Calculations on intermetallic Sc2TiZn3 (space group Cmmm, No. 65) with PBEsol+DMFT yield a long-time d-shell moment in the paramagnet (maximum over sites) of 0.673 μB, a maximum instantaneous local moment of a d shell of 1.843 μB and a ratio of the quasiparticle effective mass to the band mass of 1.303.
With PBEsol+DMFT, we obtain for the (10-10) surface of Ti3Ir2Zn3 (space group P-62m) (12.0 Å film) a long-time d-shell moment in the paramagnet (maximum over sites) of 0.310 μB, a maximum instantaneous local moment of a d shell of 1.657 μB and a ratio of the quasiparticle effective mass to the band mass of 1.175.